Computed values

DFT-PBEsol gives NaScAl6 (Fm-3m) a total magnetic moment of 0.00 μB per formula unit.
DFT-PBEsol predicts that PtMn3 (Pm-3m) (remark: not the ground state) has a M_tot per f.u. of 1.96 Bohr magnetons.
DFT-r2SCAN gives MgBeWMoN₄ (No. 160) a total magnetic moment per formula unit of 0.00 μB.
DFT-HSE06 predicts that FeCo5Zn2 (I4/mmm) (remark: another spin order may be lower) has a total magnetic moment per formula unit of 11.64 μB.
DFT-r2SCAN predicts that ternary skutterudite Ge₃Ir₂S₃ (No. 148) has a net moment per formula unit of 0.00 μB.
DFT-r2SCAN gives La₂Mn₃IrSi₄ (No. 115) a magnetic moment per formula unit of 3.59 μB.
r2SCAN+rVV10 gives pyrite-type CoSe₂ a magnetic moment of 1.00 μB/formula unit.
r2SCAN+rVV10 predicts that Cu₂PtBr₆ (No. 148) has a net moment of 0.00 μB/formula unit.